{"compound": "Nb4VC5", "system": "slab model of the (110) surface, ~9 Å thick ({321} of the parent cubic lattice), outermost Nb replaced by Mo", "method": "GGA-PBEsol", "density of electronic states g(E) within roughly 0.2 eV on either side of the Fermi level [states/eV per atom]": 0.492}
{"compound": "orthorhombic Hf2TiB2", "space_group": "Immm", "method": "r²SCAN", "Drude plasma energy ħΩ_p [eV]": 2.95, "Fermi-surface rms average of v_F [×10⁵ m/s]": 3.72, "ρ·λ [×10⁻¹⁶ Ω m²]": 22.5, "lowest plasma frequency ω_p [eV]": 2.53, "maximum plasma energy ħω_p [eV]": 3.64, "figure of merit ρλ along the optimal transport axis [×10⁻¹⁶ Ω m²]": 15.3}
{"compound": "LaAgSnSe3", "space_group": "Pnma", "method": "r2SCAN+rVV10", "shortest Ag–Se bond length [Å]": 2.57, "shortest Sn–Se bond length [Å]": 2.79, "shortest La–Se bond length [Å]": 2.94}
{"compound": "rhombohedral ZnMnIn2O6", "space_group": "R3", "method": "r2SCAN+U", "Curie temperature T_C [K]": 7.5, "mean-field transition temperature T_MF [K]": 12, "Θ_CW [K]": 12, "total magnon bandwidth W_mag [meV]": 5.1, "magnon stiffness [meV Å²]": 4.7, "micromagnetic exchange constant [pJ/m]": 0.05}
{"compound": "CsCaCdI5", "space_group": "C2/c", "method": "r2SCAN+rVV10", "occupation n_5p per Cs atom": 6.0, "DOS-weighted average of E − E_VBM over occupied Cs 5p states [eV]": -7.05, "occupation n_4d per Cd atom": 10, "DOS-weighted average of E − E_VBM over occupied Cd 4d states [eV]": -7.59, "occupation n_5p per I atom": 5.7, "DOS-weighted average of E − E_VBM over occupied I 5p states [eV]": -1.06}
{"compound": "single-layer PbI2 on a ZrN(100) electrode", "method": "r2SCAN+rVV10 with HSE06 band edges", "remark": "the sheet didn't stay whole; this method failed a lab check: a barrier's change between two contacts, against spectra", "p-type barrier height [eV]": 1.276}
{"compound": "orthorhombic La3SbP", "space_group": "Pnma", "method": "r2SCAN+rVV10", "shortest La–P bond length [Å]": 2.82, "shortest La–Sb bond length [Å]": 3.36}
{"compound": "monoclinic Hf3In2B4", "space_group": "C2/m", "method": "r²SCAN", "formation energy from the elements [eV per atom]": -0.74}
{"compound": "rhombohedral Sc4Ir3", "space_group": "R-3m", "method": "GGA-PBEsol", "formation energy from the elements [eV per atom]": -0.88}
{"compound": "rhombohedral BaAu12Al6", "space_group": "R-3m", "method": "r²SCAN", "Re ε_r at 633 nm wavelength": -20, "imaginary part of the dielectric constant at a wavelength of 633 nm": 16}
{"compound": "Ag2ZnGeTe4", "space_group": "I-4", "method": "r2SCAN+rVV10", "remark": "without LO-TO splitting", "highest Γ-point phonon frequency [cm^-1]": 218}
{"compound": "monoclinic InTeBr", "space_group": "P2_1/c", "system": "CB electrons", "method": "HSE06+SOC", "peak relaxation-time-normalized power factor at 300 K [×10¹⁰ W/(m K² s)]": 7.1, "peak relaxation-time-normalized power factor at 600 K [×10¹⁰ W/(m K² s)]": 17, "peak relaxation-time-normalized power factor at 900 K [×10¹⁰ W/(m K² s)]": 25}
{"compound": "orthorhombic ErCoSn", "space_group": "Pnma", "method": "r²SCAN", "V_zz at the Co nucleus [×10²¹ V/m²]": 4.02, "Co-site field-gradient asymmetry parameter": 0.41, "abs(C_Q) for Co [MHz]": 40.8, "frequency of the uppermost Co NQR line [MHz]": 8.59, "V_zz at the Sn nucleus [×10²¹ V/m²]": 5.78, "Sn-site field-gradient asymmetry parameter": 0.52}
{"compound": "tetragonal Ti2CoIr2AgAl2", "space_group": "P-4m2", "method": "r²SCAN", "modulus of rigidity [GPa]": 79.3, "E [GPa]": 210, "Poisson ratio (ν)": 0.32, "ρ_calc [g/cm³]": 10.1, "bulk modulus of elasticity [GPa]": 195, "universal elastic anisotropy (A_U)": 1.1}
{"compound": "monoclinic Zr2Pd4Au3", "space_group": "C2/m", "method": "r²SCAN", "density of electronic states at ε_F [per eV per atom]": 0.42}
{"compound": "amorphous Al55Si45 oxide", "method": "r2SCAN+rVV10", "remark": "a learned potential made the glass; this method failed its lab check; its conductivities tend to be low", "k_AF (T = 100 K) [W/m-K]": 0.473, "k_AF (T = 150 K) [W/m-K]": 0.694, "k_AF (T = 200 K) [W/m-K]": 0.856, "k_AF (T = 250 K) [W/m-K]": 0.975, "k_AF (T = 400 K) [W/m-K]": 1.18, "k_AF (T = 500 K) [W/m-K]": 1.25}
{"compound": "orthorhombic AlInN2(100) [wurtzite (11-20)] grown on cubic SiGe(110)", "method": "r2SCAN+rVV10", "work of interfacial separation [J/m²]": 2.19, "shortest film–substrate distance [Å]": 1.71, "interface dipole potential [eV]": -0.819}
{"compound": "B3 AlP", "method": "r²SCAN", "average ħω_LO [meV]": 62}
{"compound": "tetragonal Cs2Li2TiS4", "space_group": "P4_2/mcm", "method": "r2SCAN+rVV10", "occupation n_5p per Cs atom": 6.0, "DOS-weighted average of E − E_VBM over occupied Cs 5p states [eV]": -7.69, "occupation n_3d per Ti atom": 2.7, "occupation n_3p per S atom": 5.0, "DOS-weighted average of E − E_VBM over occupied S 3p states [eV]": -1.48}
{"compound": "rhombohedral Ag3Bi3SnS8", "space_group": "R-3m", "method": "r²SCAN", "formation energy from the elements [eV per atom]": -0.35}
{"compound": "rhombohedral Al2O3(0001) grown on orthorhombic SrSi6N8(010)", "method": "r2SCAN+rVV10", "work of interfacial separation [J/m²]": 2.32, "shortest film–substrate distance [Å]": 1.60, "interface dipole potential [eV]": -0.86}
{"compound": "CsVS3", "space_group": "Immm", "method": "HSE", "calculated minimum direct band gap [eV]": 1.48}
{"compound": "Cs5AgI4", "space_group": "I4/mmm", "method": "r2SCAN+rVV10 shifted to the HSE06 gap", "ordinary index n_o at 589 nm (E ⊥ c)": 2.41, "refractive index n in the crystallographic c direction at λ = 589 nm": 1.93}
{"compound": "orthorhombic AlSBr", "space_group": "Pca2_1", "method": "r2SCAN+rVV10 shifted to the HSE06 gap", "direct absorption edge (α = 1 μm⁻¹) [eV]": 5.06, "calculated absorption onset relative to the band gap [eV]": 0.11, "direct absorption edge (α = 10 μm⁻¹) [eV]": 5.29, "direct absorption coefficient at 589 nm [per μm]": 0.00, "photovoltaic efficiency limit of a 0.5 μm film from direct optical transitions [%]": 0.0}